Calculated properties

Calculations on RbBaSb [P6_3/mmc] with r2SCAN+rVV10 yield a conventional cell volume of 237.5 Å³ and a number of formula units Z of 2.
With RPBE, we obtain for hcp Li [P6_3/mmc] a cell volume (2 atoms) of 41.81 Å³ and a volume per atom of 20.90 Å³.
Calculations on Ag2In2GeSe6 [Cc] with BEEF-vdW yield a conventional cell volume (Z = 4) of 1259 Å³ and a volume per atom of 28.62 Å³.
With PET-OMAD-S (machine-learned potential), we obtain for NiSi2 [Fm-3m] a cell volume V of 157.0 Å³ and a number of formula units Z of 4.
Calculations on Mg5CdO6 [C2/m] with PBEsol yield a unit cell volume of 240.4 Å³ and a number of atoms in the cell of 24.
Calculations on RuCu [P4/mmm] with MACE-MPA-0 (machine-learned potential) yield a volume of the unit cell of 25.98 Å³ and a number of formula units Z of 1.
Calculations on La4SnSb2 [I-42d] with r2SCAN yield a unit-cell volume of 934.4 Å³ and a number of atoms in the cell of 28.
Calculations on K5AuO2Se [P4/mmm] with r2SCAN+rVV10 yield a unit cell volume (9 atoms) of 248.8 Å³.
With PET-OMAD-S+D3(BJ) (machine-learned potential), we obtain for CaTiO3 [R3c] a unit cell volume (hexagonal axes, Z = 6) of 327.9 Å³ and a volume per atom of 10.93 Å³.
Calculations on Y4PdZn [P4/mmm] with r2SCAN yield a unit cell volume of 157.4 Å³ and a number of formula units Z of 1.
Calculations on CaRhBi2 [P4/nmm] with r2SCAN yield a volume of the unit cell (Z = 2) of 206.9 Å³.
Calculations on Cu3Co [Pm-3m] with EAM (force field) yield a volume of the unit cell (Z = 1) of 46.56 Å³.
Calculations on FePt2Au [P4/mmm] with PET-OMat-S (machine-learned potential) yield a conventional cell volume of 61.42 Å³ and a number of atoms in the cell of 4.
Calculations on La3BiSc2Al2O12 [P-4] with PBEsol yield a cell volume V of 236.4 Å³, a number of atoms in the cell of 20 and a volume per atom of 11.82 Å³.
With MACE-MPA-0 (machine-learned potential), we obtain for YIn2GaO6 [R3] a unit cell volume (hexagonal axes) of 382.3 Å³ and a number of atoms in the cell of 30.
Calculations on CuTa3Se6 [Cmc2_1] with r2SCAN yield a volume of the unit cell (Z = 4) of 858.0 Å³.
Calculations on Sr2CuO3 [Immm] with CHGNet 0.3.0 (machine-learned potential) yield a cell volume of 178.6 Å³ and a number of atoms in the cell of 12.
With r2SCAN, we obtain for SrCa2Ni3Ir3 [C2] a unit-cell volume of 606.2 Å³, a number of atoms in the cell of 36 and a volume per atom of 16.84 Å³.
Calculations on Ba7Ca3 [Amm2] with r2SCAN yield a unit cell volume of 1177 Å³ and a number of formula units Z of 2.
Calculations on RuW17Se36 [Amm2] with HSE06+D3 yield a unit-cell volume of 2047 Å³, a number of atoms in the cell of 108 and a volume per atom of 18.95 Å³.
Calculations on fcc Au with LDA yield a unit cell volume (4 atoms) of 66.22 Å³.
With r2SCAN, we obtain for ThRh [Cmcm] a unit cell volume of 185.6 Å³ and a number of formula units Z of 4.
With r2SCAN, we obtain for ThC4 [C2/m] a conventional cell volume (20 atoms) of 242.6 Å³ and a volume per atom of 12.13 Å³.
Calculations on K3PrS3 [R3c] with r2SCAN yield a unit-cell volume (hexagonal axes) of 1176 Å³ and a number of formula units Z of 6.